First-principles data

When Pt2RhGe2 (P-3m1) is calculated with SevenNet-l3i5 (machine-learned potential) (remark: doubtful: the cell is unstable against strain in DFT), the elastic constant C11 is 115.0 GPa, the elastic constant C12 is 92.43 GPa, the elastic constant C13 is 128.3 GPa, the elastic constant C33 is 188.5 GPa and the elastic constant C44 is -44.43 GPa.

When InAl2Sn (Fm-3m) is calculated with PET-OMAD-S (machine-learned potential), the elastic constant C11 is 41.49 GPa, the elastic constant C12 is 59.82 GPa and the elastic constant C44 is 12.15 GPa.

When PdPtMgGe (F-43m) is calculated with PET-OMAD-S (machine-learned potential), the elastic constant C11 is 134.8 GPa, the elastic constant C12 is 137.1 GPa and the elastic constant C44 is 46.22 GPa.

When HgMgS2 (R-3m) is calculated with PET-MAD-S 1.6+D3(BJ) (machine-learned potential), the elastic constant C11 is 63.13 GPa, the elastic constant C12 is 27.05 GPa, the elastic constant C13 is 30.25 GPa, the elastic constant C33 is 218.4 GPa and the elastic constant C44 is -6.66 GPa.

We ran MACE-MPA-0 (machine-learned potential) on Zn2LaCu (F-43m) and found that its elastic constant C11 is 86.96 GPa, its elastic constant C12 is 46.12 GPa and its elastic constant C44 is -13.75 GPa.

When palladium hydride (Fm-3m) is calculated with BLYP (remark: from a calculation that gave no moduli), the elastic constant C11 is 141 GPa, the elastic constant C12 is 146 GPa, the elastic constant C13 is 146 GPa, the elastic constant C33 is 141 GPa, the elastic constant C44 is 47.8 GPa and the elastic constant C66 is 47.8 GPa.

We ran MACE-MPA-0 (machine-learned potential) on Al4Ti3Ru (P4/mmm) (lattice parameters set to RuCu3Al4 values) and found that its elastic constant C11 is 409.0 GPa, its elastic constant C12 is 85.38 GPa, its elastic constant C13 is 249.2 GPa, its elastic constant C33 is 187.3 GPa and its elastic constant C44 is 142.0 GPa.

When CuPtBa2 (R3m) is calculated with PET-OMat-S (machine-learned potential), the elastic constant C11 is 50.64 GPa, the elastic constant C12 is 23.08 GPa, the elastic constant C13 is -0.10 GPa, the elastic constant C33 is -0.44 GPa and the elastic constant C44 is -0.19 GPa.